r2SCAN+U run on CaW2O6 (Pmn21) finished: net spin moment = 0.00 Bohr magnetons per atom
HSE12 run on 1T-VS2 (P-3m1) finished: net spin moment = 0.33 Bohr magnetons per atom
optB88-vdW+U+SOC run on MnTe (Cmc21), -2.4% biaxial strain in the (100) plane finished: net spin moment = 0.00 Bohr magnetons per atom
r2SCAN+U run on double perovskite Ba2MnWO6 finished: net spin moment = 0.00 Bohr magnetons per atom
r2SCAN+rVV10 run on NaB3S5 (Pna21) finished: net spin moment = 0.00 Bohr magnetons per atom
r2SCAN run on V4NiRh4 (I4/mmm) finished: net spin moment = 0.00 Bohr magnetons per atom
r2SCAN run on Na3PbF6 (R3) finished: net spin moment = 0.00 Bohr magnetons per atom
r2SCAN run on PtFe15 (Pm-3m), uniaxial strain ε = -0.5% along [001] finished: net spin moment = 2.47 Bohr magnetons per atom
r2SCAN+rVV10 run on GaGe2SbTe6 (P1) finished: net spin moment = 0.00 Bohr magnetons per atom
r2SCAN run on MgMn2FeC (P4/mmm) finished: net spin moment = 0.00 Bohr magnetons per atom
r2SCAN+rVV10 run on In3AlAs4 (P-43m) finished: net spin moment = 0.00 Bohr magnetons per atom
r2SCAN run on Sr2Fe4CP3 (Amm2) finished: net spin moment = 0.00 Bohr magnetons per atom
r2SCANh run on Ba3SrV2W2O12 (R-3) finished: net spin moment = 0.00 Bohr magnetons per atom
r2SCAN run on HfCoPdGa (F-43m) finished: net spin moment = 0.00 Bohr magnetons per atom
r2SCAN run on Ba3CaMg (Cmcm) finished: net spin moment = 0.00 Bohr magnetons per atom
LDA run on BaMnAs (P4/nmm), in the unit cell of BaMnP finished: net spin moment = 0.55 Bohr magnetons per atom
PBEsol run on Mn2AlO6, (10-10) thin film, thickness t ≈ 8 Å (ordered-cell indices) finished: net spin moment = 0.56 Bohr magnetons per atom
PBE run on Tl2CeP2S7 (P21/c) finished: net spin moment = 0.08 Bohr magnetons per atom
r2SCAN run on GdOH (R-3m), +3% (0001) biaxial strain finished: net spin moment = 2.33 Bohr magnetons per atom
r2SCAN run on Zr3SnO8 (P-43m) finished: net spin moment = 0.00 Bohr magnetons per atom
r2SCAN run on Gd3Y5O12 (P1) (remark: the magnetic order is undecided) finished: net spin moment = 0.35 Bohr magnetons per atom
r2SCAN run on Y3CoGaS7 (P63), antiferromagnetic order between adjacent (0001) planes finished: net spin moment = 0.08 Bohr magnetons per atom
r2SCAN run on V2Mn3Ga (P-3m1) finished: net spin moment = 0.73 Bohr magnetons per atom
r2SCAN run on Nb6Mn6BeSi3As2 (P3) finished: net spin moment = 0.00 Bohr magnetons per atom
r2SCAN+D4 run on omega-Zr (P6/mmm) finished: net spin moment = 0.00 Bohr magnetons per atom
r2SCAN+U run on Pu2Cl3F (C2/m) finished: net spin moment = 0.00 Bohr magnetons per atom
r2SCAN+rVV10 run on RbGdTe4 (P4/nbm) finished: net spin moment = 0.00 Bohr magnetons per atom
r2SCAN+rVV10 run on Na2PaNpTe4 (P2/m) finished: net spin moment = 0.00 Bohr magnetons per atom
r2SCAN+U run on Ni5O6 (C2/m) (remark: the magnetic order is undecided) finished: net spin moment = 0.00 Bohr magnetons per atom
HSEsol run on Ti2ZrMoTe8 (P2/m) finished: net spin moment = 0.21 Bohr magnetons per atom
HSE06 run on Fe6CN2 (P-31m), at 15 gigapascals finished: net spin moment = 1.60 Bohr magnetons per atom
r2SCAN run on MoCr2Ni9 (P4/mmm) finished: net spin moment = 0.53 Bohr magnetons per atom